Computed values

r²SCAN, with independent particles predicts that Re4BaB4 (P4_2/n, No. 86) has a film's extinction coefficient k at 193 nm of 2.02, a film's refractive index n at 193 nm of 1.99 and a thickness for an optical density of 3 at 193 nm of 52 nm.